First-principles data

When Ag2PbSnS2Se2 (C2) is calculated with SevenNet-0 (machine-learned potential), the Debye characteristic temperature from elastic data is 131.3 K.

When BiPd2 (Cmc21) is calculated with r²SCAN, the Debye characteristic temperature from elastic data is 185.7 K.

We ran PET-OMAD-S (machine-learned potential) on SnIn2Te2S3 (P1) and found that its Debye characteristic temperature from elastic data is 127.1 K.

We ran GGA-PBEsol on CaNa2GeCl6 (R3) and found that its Debye characteristic temperature from elastic data is 239.1 K.

When ZnLi4N2 (R-3m) is calculated with GGA-PBEsol, the Debye characteristic temperature from elastic data is 616.6 K.

We ran GGA-PBEsol on Mg5HgS3Se3 (P3m1) and found that its Debye characteristic temperature from elastic data is 239.9 K.

When ZnPt2Zr (P4/mmm) is calculated with HSE12s, the Debye characteristic temperature from elastic data is 284.1 K.

When HgCd4SeTe4 (I-4m2) is calculated with HISS, the Debye characteristic temperature from elastic data is 170.1 K.

We ran r²SCAN on Gd6TeO12 (R-3) and found that its Debye characteristic temperature from elastic data is 411.2 K.

When BaGeP2 (I-42d) is calculated with GGA-PBEsol, the Debye characteristic temperature from elastic data is 260.9 K.

When Sr3SSe2 (P-3m1) is calculated with DFT-LDA, the Debye characteristic temperature from elastic data is 294.8 K.

We ran GGA-PBEsol on CdPdMgBa (R3m) and found that its Debye characteristic temperature from elastic data is 183.8 K.